{"formula": "monoclinic Cr2ZrS4", "sg": "C2/m", "xc": "r2SCAN", "phonon entropy at 50 K [J/(mol K)]": 9.8, "phonon entropy at 100 K [J/(mol K)]": 46.2, "phonon entropy at 200 K [J/(mol K)]": 125.3, "phonon entropy at 298 K [J/(mol K)]": 184.8, "phonon entropy at 600 K [J/(mol K)]": 300.3, "phonon entropy at 1000 K [J/(mol K)]": 388.5}
{"formula": "tetragonal ZnIrSbO6", "sg": "P4_2nm", "xc": "r2SCAN", "phonon entropy at 50 K [J/(mol K)]": 7.2, "phonon entropy at 100 K [J/(mol K)]": 35.1, "phonon entropy at 200 K [J/(mol K)]": 99.9, "phonon entropy at 298 K [J/(mol K)]": 159.3, "phonon entropy at 600 K [J/(mol K)]": 290.7, "phonon entropy at 1000 K [J/(mol K)]": 399.6}
{"formula": "orthorhombic Ti3C2N", "sg": "Immm", "xc": "r2SCAN", "phonon entropy at 50 K [J/(mol K)]": 1.2, "phonon entropy at 100 K [J/(mol K)]": 9.6, "phonon entropy at 200 K [J/(mol K)]": 42.6, "phonon entropy at 298 K [J/(mol K)]": 78.6, "phonon entropy at 600 K [J/(mol K)]": 163.8, "phonon entropy at 1000 K [J/(mol K)]": 235.8}
{"formula": "tetragonal PbF4", "sg": "I4/mmm", "xc": "r2SCAN+rVV10", "phonon entropy at 50 K [J/(mol K)]": 18.5, "phonon entropy at 100 K [J/(mol K)]": 54.0, "phonon entropy at 200 K [J/(mol K)]": 110.5, "phonon entropy at 298 K [J/(mol K)]": 151.0, "phonon entropy at 600 K [J/(mol K)]": 231.5, "phonon entropy at 1000 K [J/(mol K)]": 293.5}
{"formula": "monoclinic K3GdV2O8", "sg": "P2_1/m", "xc": "r2SCAN", "phonon entropy at 50 K [J/(mol K)]": 38, "phonon entropy at 100 K [J/(mol K)]": 118, "phonon entropy at 200 K [J/(mol K)]": 255, "phonon entropy at 298 K [J/(mol K)]": 357, "phonon entropy at 600 K [J/(mol K)]": 568, "phonon entropy at 1000 K [J/(mol K)]": 738}
{"formula": "orthorhombic K2AlF5·H2O", "sg": "Cmcm", "xc": "r2SCAN", "phonon entropy at 50 K [J/(mol K)]": 29, "phonon entropy at 100 K [J/(mol K)]": 81, "phonon entropy at 200 K [J/(mol K)]": 177, "phonon entropy at 298 K [J/(mol K)]": 252, "phonon entropy at 600 K [J/(mol K)]": 407, "phonon entropy at 1000 K [J/(mol K)]": 532}
{"formula": "olivine MgFeSiO4", "xc": "r2SCAN+U", "phonon entropy at 50 K [J/(mol K)]": 3.5, "phonon entropy at 100 K [J/(mol K)]": 19.6, "phonon entropy at 200 K [J/(mol K)]": 65.1, "phonon entropy at 298 K [J/(mol K)]": 107.8, "phonon entropy at 600 K [J/(mol K)]": 206.5, "phonon entropy at 1000 K [J/(mol K)]": 289.1}
{"formula": "orthorhombic CsOH", "sg": "Pnma", "xc": "r2SCAN", "phonon entropy at 50 K [J/(mol K)]": 19.2, "phonon entropy at 100 K [J/(mol K)]": 42.6, "phonon entropy at 200 K [J/(mol K)]": 73.5, "phonon entropy at 298 K [J/(mol K)]": 94.2, "phonon entropy at 600 K [J/(mol K)]": 135.3, "phonon entropy at 1000 K [J/(mol K)]": 168.0, "experimental value": "CsOH (α): standard entropy = 98.7 J/(mol K) (298 K)"}
{"formula": "triclinic Cr(SO4)F", "sg": "P-1", "xc": "r2SCAN+U", "phonon entropy at 50 K [J/(mol K)]": 5.6, "phonon entropy at 100 K [J/(mol K)]": 23.8, "phonon entropy at 200 K [J/(mol K)]": 67.9, "phonon entropy at 298 K [J/(mol K)]": 107.8, "phonon entropy at 600 K [J/(mol K)]": 200.9, "phonon entropy at 1000 K [J/(mol K)]": 282.1}
{"formula": "NASICON-type Li3Fe2(PO4)3", "xc": "r2SCAN+U", "phonon entropy at 50 K [J/(mol K)]": 12, "phonon entropy at 100 K [J/(mol K)]": 62, "phonon entropy at 200 K [J/(mol K)]": 188, "phonon entropy at 298 K [J/(mol K)]": 304, "phonon entropy at 600 K [J/(mol K)]": 574, "phonon entropy at 1000 K [J/(mol K)]": 806}
{"formula": "trigonal LiCaNiF6", "sg": "P-31c", "xc": "r2SCAN+U", "phonon entropy at 50 K [J/(mol K)]": 12.6, "phonon entropy at 100 K [J/(mol K)]": 49.5, "phonon entropy at 200 K [J/(mol K)]": 133.2, "phonon entropy at 298 K [J/(mol K)]": 202.5, "phonon entropy at 600 K [J/(mol K)]": 344.7, "phonon entropy at 1000 K [J/(mol K)]": 455.4}
{"formula": "monoclinic Na2Cd3Br8", "sg": "C2/m", "xc": "r2SCAN+rVV10", "phonon entropy at 50 K [J/(mol K)]": 117, "phonon entropy at 100 K [J/(mol K)]": 269, "phonon entropy at 200 K [J/(mol K)]": 469, "phonon entropy at 298 K [J/(mol K)]": 593, "phonon entropy at 600 K [J/(mol K)]": 816, "phonon entropy at 1000 K [J/(mol K)]": 982}
{"formula": "tetragonal Ag2ScInSe4", "sg": "I-4", "xc": "r2SCAN+rVV10", "phonon entropy at 50 K [J/(mol K)]": 81.6, "phonon entropy at 100 K [J/(mol K)]": 163.2, "phonon entropy at 200 K [J/(mol K)]": 277.6, "phonon entropy at 298 K [J/(mol K)]": 352.0, "phonon entropy at 600 K [J/(mol K)]": 488.0, "phonon entropy at 1000 K [J/(mol K)]": 589.6}
{"formula": "rhombohedral La3YO6", "sg": "R-3", "xc": "r2SCAN", "phonon entropy at 50 K [J/(mol K)]": 17, "phonon entropy at 100 K [J/(mol K)]": 64, "phonon entropy at 200 K [J/(mol K)]": 163, "phonon entropy at 298 K [J/(mol K)]": 243, "phonon entropy at 600 K [J/(mol K)]": 402, "phonon entropy at 1000 K [J/(mol K)]": 526}
{"formula": "monoclinic Ba2SiTe2S2", "sg": "P2_1/m", "xc": "r2SCAN+rVV10", "phonon entropy at 50 K [J/(mol K)]": 49.0, "phonon entropy at 100 K [J/(mol K)]": 116.2, "phonon entropy at 200 K [J/(mol K)]": 210.0, "phonon entropy at 298 K [J/(mol K)]": 272.3, "phonon entropy at 600 K [J/(mol K)]": 389.2, "phonon entropy at 1000 K [J/(mol K)]": 476.7}
{"formula": "hexagonal RbCr3S3", "sg": "P6_3/m", "xc": "r2SCAN", "phonon entropy at 50 K [J/(mol K)]": 25.2, "phonon entropy at 100 K [J/(mol K)]": 71.4, "phonon entropy at 200 K [J/(mol K)]": 155.4, "phonon entropy at 298 K [J/(mol K)]": 216.3, "phonon entropy at 600 K [J/(mol K)]": 332.5, "phonon entropy at 1000 K [J/(mol K)]": 420.7}
{"formula": "cubic Rb2B12H12", "sg": "Fm-3", "xc": "r2SCAN", "phonon entropy at 50 K [J/(mol K)]": 42, "phonon entropy at 100 K [J/(mol K)]": 96, "phonon entropy at 200 K [J/(mol K)]": 174, "phonon entropy at 298 K [J/(mol K)]": 252, "phonon entropy at 600 K [J/(mol K)]": 494, "phonon entropy at 1000 K [J/(mol K)]": 744}
{"formula": "orthorhombic BaNiF4", "sg": "Cmc2_1", "xc": "r2SCAN+U", "phonon entropy at 50 K [J/(mol K)]": 16.8, "phonon entropy at 100 K [J/(mol K)]": 51.6, "phonon entropy at 200 K [J/(mol K)]": 117.6, "phonon entropy at 298 K [J/(mol K)]": 167.4, "phonon entropy at 600 K [J/(mol K)]": 265.2, "phonon entropy at 1000 K [J/(mol K)]": 340.2}
{"formula": "monoclinic Pr(SO4)(OH)", "sg": "P2_1/c", "xc": "r2SCAN", "phonon entropy at 50 K [J/(mol K)]": 11.2, "phonon entropy at 100 K [J/(mol K)]": 39.2, "phonon entropy at 200 K [J/(mol K)]": 92.8, "phonon entropy at 298 K [J/(mol K)]": 137.6, "phonon entropy at 600 K [J/(mol K)]": 240.0, "phonon entropy at 1000 K [J/(mol K)]": 328.8}
{"formula": "tetragonal Na2YbGeO4", "sg": "I-42m", "xc": "r2SCAN", "phonon entropy at 50 K [J/(mol K)]": 17.6, "phonon entropy at 100 K [J/(mol K)]": 54.4, "phonon entropy at 200 K [J/(mol K)]": 128.0, "phonon entropy at 298 K [J/(mol K)]": 187.2, "phonon entropy at 600 K [J/(mol K)]": 311.2, "phonon entropy at 1000 K [J/(mol K)]": 409.6}
{"formula": "tetragonal Cu2CdSiSe4", "sg": "I-42m", "xc": "r2SCAN", "phonon entropy at 50 K [J/(mol K)]": 44.8, "phonon entropy at 100 K [J/(mol K)]": 115.2, "phonon entropy at 200 K [J/(mol K)]": 222.4, "phonon entropy at 298 K [J/(mol K)]": 294.4, "phonon entropy at 600 K [J/(mol K)]": 428.8, "phonon entropy at 1000 K [J/(mol K)]": 529.6}
{"formula": "Zn2SiO4 phase IV", "xc": "r2SCAN", "phonon entropy at 50 K [J/(mol K)]": 9.1, "phonon entropy at 100 K [J/(mol K)]": 33.6, "phonon entropy at 200 K [J/(mol K)]": 84.7, "phonon entropy at 298 K [J/(mol K)]": 128.1, "phonon entropy at 600 K [J/(mol K)]": 227.5, "phonon entropy at 1000 K [J/(mol K)]": 310.1, "experimental value": "Zn2SiO4 (willemite, R-3): standard entropy = 131.4 J/(mol K) (298.15 K, calorimetry)"}
{"formula": "GeSbF5", "sg": "P1", "xc": "r2SCAN+rVV10", "phonon entropy at 50 K [J/(mol K)]": 33.6, "phonon entropy at 100 K [J/(mol K)]": 81.9, "phonon entropy at 200 K [J/(mol K)]": 161.7, "phonon entropy at 298 K [J/(mol K)]": 219.8, "phonon entropy at 600 K [J/(mol K)]": 332.5, "phonon entropy at 1000 K [J/(mol K)]": 420.0}
{"formula": "triclinic IrP3O9", "sg": "P-1", "xc": "r2SCAN", "phonon entropy at 50 K [J/(mol K)]": 14, "phonon entropy at 100 K [J/(mol K)]": 48, "phonon entropy at 200 K [J/(mol K)]": 124, "phonon entropy at 298 K [J/(mol K)]": 192, "phonon entropy at 600 K [J/(mol K)]": 359, "phonon entropy at 1000 K [J/(mol K)]": 506}